## La$_{3}$PSe$_{2}$ (Immm, No. 71)
r2SCAN+rVV10 results
unit-cell volume (Z = 2): 335.3 Å³

## WFe$_{2}$Ni (I$\bar{4}$m2, No. 119)
r2SCAN meta-GGA results
unit cell volume (8 atoms): 96.66 Å³
volume per atom: 12.08 Å³

## cubic KCdF$_{3}$ (Pm$\bar{3}$m, No. 221)
r2SCAN meta-GGA results
volume of the unit cell: 84.35 Å³
number of atoms in the cell: 5

## SrCl$_{2}$ (Pnnm, No. 58)
GGA-PBEsol results
remark: doubtful
cell volume: 195.7 Å³
number of formula units Z: 2

## Ba2LaZrO6 (C2/m)
r2SCAN meta-GGA results
unit cell volume: 336.8 Å³
number of atoms in the cell: 20

## ilmenite-type MgGeO3 (R-3)
GGA-PBE results
volume of the unit cell (hexagonal axes, Z = 6): 302.2 Å³

## Sr$_{2}$TlGa (Fm$\bar{3}$m, No. 225)
r2SCAN meta-GGA results
conventional cell volume (Z = 4): 502.9 Å³

## FeSc(BO$_{3}$)$_{2}$ (R$\bar{3}$, No. 148)
r2SCAN+U results
cell volume (hexagonal axes): 285.6 Å³
number of formula units Z: 3

## BaTi$_{3}$O$_{6}$ (P4/mmm, No. 123)
PET-OMat-S (machine-learned potential) results
volume of the unit cell (Z = 1): 122.2 Å³
volume per atom: 12.22 Å³

## VRh$_{5}$Al$_{4}$ (P4/mmm, No. 123)
r2SCAN meta-GGA results
cell volume V: 133.3 Å³
number of formula units Z: 1

## Nb$_{2}$Pt$_{3}$ (I4/mmm, No. 139)
optB88-vdW results
cell volume: 163.5 Å³
number of formula units Z: 2

## TiV$_{2}$O$_{4}$ (Fd$\bar{3}$m, No. 227)
r2SCAN+U results
volume of the unit cell: 618.8 Å³
number of formula units Z: 8
volume per atom: 11.05 Å³